DFT results

Li2PtO3 (C2/m), +2.25% uniaxial strain along [100] by DFT-PBEsol -> static dielectric constant 23.9
monoclinic Ca5As5P3 (Cm, monoclinic) by DFT-PBEsol (remark: doubtful) -> static dielectric constant 18.9
orthorhombic KV(HPO3)2 (Cmc2_1, orthorhombic) by r²SCAN+U and HSE06 -> static dielectric constant 6.7
triclinic Ga4Te3Se3 (P1, triclinic), at a pressure of 6 GPa by DFT-r2SCAN -> static dielectric constant 12.2
NaYP2S6 (P-1) by DFT-r2SCAN -> static dielectric constant 9.6
hexagonal lanthanum trifluoride (P6_3cm, hexagonal) by DFT-r2SCAN (remark: has imaginary modes) -> static dielectric constant 14.9 [expt.: LaF3 (hexagonal, P-3c1): static permittivity = 13]
kieserite-type ZnSeO4·H2O by DFT-r2SCAN -> static dielectric constant 7.6
trigonal K2AgF3 (P-3m1, trigonal) by DFT-PBEsol -> static dielectric constant 7.2
rhombohedral potassium hexafluoroaurate (R-3m, rhombohedral) by DFT-PBEsol -> static dielectric constant 7.0
monoclinic vanadyl selenite (P2_1/c, monoclinic) by r²SCAN+U and HSE06 -> static dielectric constant 8.6
orthorhombic Al2GeO4F2 (Pnma, orthorhombic) by DFT-r2SCAN -> static dielectric constant 6.8
triclinic RbSbS2 (P-1, triclinic) by r²SCAN and r²SCAN+rVV10 -> static dielectric constant 19.4